First-principles data

Crystal  Space group  Case  Method  Remark  Result
Zn4MnSe5  I-4  -  r2SCAN+rVV10  -  Zn-site V_zz -0.34 ×10²¹ V/m²; EFG asymmetry parameter η at the Zn site 0.71; abs(C_Q) for Zn 1.01 MHz; highest NQR transition frequency for Zn 0.280 MHz; Mn-site V_zz -0.148 ×10²¹ V/m²; EFG asymmetry parameter η at the Mn site 0.00
K₃Pu₃SbSe₈  No. 166  121Sb Mössbauer spectrum  r2SCAN+rVV10  -  antimony isomer shift referenced to InSb -7.94 mm/s; Sb quadrupole coupling constant 1.84 mm/s; Sb-site V_zz -4.20 ×10²¹ V/m²; EFG asymmetry parameter η at the Sb site 0.00
Cd₄SeS₃  No. 160  Se-on-S antisite, Wyckoff site 3a, (x, y, z) = (0, 0, 0.56), atomic chemical potentials minimizing the defect formation energy  r2SCAN+rVV10 with HSE06 band edges  -  energy of formation for net charge 0 with the electron chemical potential at the VBM 0.02 eV
Ir(001) on Al2O3(11−20) (corundum structure)  -  -  r2SCAN+rVV10 with HSE06 band edges  -  Schottky barrier to the conduction band 3.77 eV
Ba₃Ru₂P₄  No. 4  -  r²SCAN  -  volumetric mass density 5.19 g/cm3; signed distance to the hull of all other phases (positive above) 19 meV/atom; cohesion energy 4.71 eV atom⁻¹; DOS(E_F) 0.19 per eV per atom
Ge (001) with a V₃Ir overlayer  -  -  r2SCAN with HSE06 band edges  this method failed its lab check  Schottky barrier to the conduction band 0.65 eV; Schottky barrier to the valence band 0.00 eV
KCu₂AsBr₆  No. 148  -  r2SCAN+rVV10  -  K-site V_zz -0.30 ×10²¹ V/m²; EFG asymmetry parameter η at the K site 0.00; abs(C_Q) for K 0.431 MHz; highest NQR transition frequency for K 0.215 MHz; Cu-site V_zz 8.64 ×10²¹ V/m²; EFG asymmetry parameter η at the Cu site 0.00
ThReBr  P-3m1  -  r2SCAN+rVV10  -  Re-site V_zz -4.46 ×10²¹ V/m²; EFG asymmetry parameter η at the Re site 0.05; abs(C_Q) for Re 209 MHz; highest NQR transition frequency for Re 62.8 MHz; Br-site V_zz -1.06 ×10²¹ V/m²; EFG asymmetry parameter η at the Br site 0.00
GdYSiO₅  No. 14  -  r2SCAN+U ΔSCF, scaled to measurement  -  lowest Ce³⁺ 4f–5d absorption energy 3.47 eV; E_em(Ce³⁺, 5d → 4f) 2.76 eV
C₈H₈N₄S  No. 2  -  r2SCAN+rVV10  -  electron density-of-states effective mass 6.1 m₀; N_c at 300 K 3.8e+20 cm^-3; energy separation between the two lowest conduction bands 0.27 eV; hole eff. mass 3.4 m₀; hole DOS mass m_dh 3.6 m₀; N_v at 300 K 1.7e+20 cm^-3
Y₃Pd₂AuIn₃  No. 189  -  r²SCAN  -  interband part of Im ε(ω) at a photon energy of 0.5 eV 18; interband part of Im ε(ω) at a photon energy of 0.75 eV 15; interband part of Im ε(ω) at a photon energy of 1 eV 20; interband part of Im ε(ω) at a photon energy of 1.25 eV 35; interband part of Im ε(ω) at a photon energy of 1.5 eV 30; interband part of Im ε(ω) at a photon energy of 2 eV 22
Ba₆PdP  No. 12  -  r2SCAN+rVV10  -  second-order elastic constant C11 27.4 GPa; second-order elastic constant C12 5.3 GPa; second-order elastic constant C13 10.3 GPa; second-order elastic constant C22 16.8 GPa; second-order elastic constant C23 5.1 GPa; second-order elastic constant C33 26.2 GPa